{"formula": "Fe4NiIn2", "sg": "C2/m", "xc": "GGA-PBEsol", "remark": "another spin order may be lower", "net moment [μB/formula unit]": 9.33}